Formula & Symmetry & System & Functional & Remark & Result \\
\hline
beta-Si$_3$N$_4$ & - & Si-site Al next to Si-site B & DFT-HSE06 & the host may rearrange around Al_Si–B_Si(+1) & magnetic moment (q = +1) 1 μ_B \\
ZrNi2B2 & I4/mmm & - & DFT-r2SCAN & - & volume-normalised absorption cross-section of a small spherical particle in water over 400–700 nm 21 μm²/μm³; volume-normalised absorption cross-section of a small spherical particle in water over 700–1350 nm 4.2 μm²/μm³ \\
MgRu$_5$Ga$_6$ & #71 & - & DFT-r2SCAN & - & mean net atomic charge of Mg from Bader analysis 1.60 e; mean net atomic charge of Ru from Bader analysis -0.75 e; mean net atomic charge of Ga from Bader analysis 0.36 e \\
IrCu$_2$Zn$_6$ & #164 & - & DFT-r2SCAN & - & CIE 1976 lightness 84; a* (CIELAB colour) 2; CIELAB b* 3; CIE 1976 a,b chroma 3 \\